1. Fe3P [Fm-3m]: DFT-r2SCAN volume of the conventional unit cell 171.2 Å³, number of atoms in the cell 16
2. CsRbTeSe [P3m1]: r2SCAN+rVV10 unit cell volume (4 atoms) 178.9 Å³
3. LaAuZnAl2 [I-4m2]: SOGGA cell volume V (10 atoms) 198.8 Å³, volume per atom 19.88 Å³
4. Zr2TiCo3Cu6 [Fmmm]: DFT-HSE06 cell volume V (Z = 4) 624.7 Å³, volume per atom 13.01 Å³
5. NbVB2 [Amm2]: DFT-PBEsol cell volume 80.84 Å³, number of formula units Z 2
6. CsBrClF [Cm]: DFT-r2SCAN unit cell volume (Z = 2) 239.4 Å³
7. C14 ScFe2 [P63/mmc]: HSEsol conventional cell volume (12 atoms) 180.6 Å³
8. Cu(NO3)2 [P21/c]: r2SCAN+U+rVV10 cell volume 216.4 Å³, number of formula units Z 2, volume per atom 12.02 Å³
9. Y5Co2 [C2/c]: DFT-PBE cell volume V (Z = 4) 701.7 Å³, volume per atom 25.06 Å³
10. rock-salt ZnS [Fm-3m]: PET-MAD-S 1.6 (machine-learned potential) cell volume V 129.6 Å³, number of atoms in the cell 8
11. KRbH2F4 [I422]: PET-MAD-S 1.6 (machine-learned potential) unit cell volume 230.3 Å³, number of formula units Z 2, volume per atom 14.40 Å³
12. MgYAuGa [F-43m]: BEEF-vdW cell volume V 336.6 Å³, number of atoms in the cell 16, volume per atom 21.04 Å³
13. Ba4Pd4Li3CuZn4 [R3m]: BEEF-vdW volume of the unit cell (hexagonal axes) 1206 Å³, number of atoms in the cell 48
14. Ca3MgAl16 [Pm]: DFT-PBEsol cell volume V 398.4 Å³, number of atoms in the cell 20
15. HfWO4 [P4/mmm]: SevenNet-0 (machine-learned potential) unit cell volume 65.50 Å³, number of formula units Z 1
16. wurtzite AlAs: DFT-PBEsol unit cell volume 91.34 Å³, number of atoms in the cell 4
17. TaWBC [Cmcm]: DFT-PBEsol unit cell volume (Z = 4) 169.9 Å³
18. Nb11O13 [P4/mmm]: DFT-r2SCAN cell volume 296.6 Å³, number of formula units Z 1
19. SrIr2SnSb [P4/nmm]: MACE-MPA-0 (machine-learned potential) cell volume V (10 atoms) 223.3 Å³
20. Zr2Hf3Ir [R-3m]: vdW-DF-cx unit cell volume (hexagonal axes, Z = 3) 374.8 Å³
21. FeNi3B4 [Pmm2]: DFT (LDA) unit cell volume 60.73 Å³, number of atoms in the cell 8
22. WPd7 [I4/mmm]: DFT-PBEsol conventional cell volume (Z = 2) 233.4 Å³, volume per atom 14.59 Å³
23. Co3Sn5Si [C2/m]: DFT-r2SCAN volume of the unit cell (36 atoms) 726.8 Å³
24. In5Ga3As8 [C2/m]: DFT-r2SCAN unit cell volume 685.4 Å³, number of formula units Z 2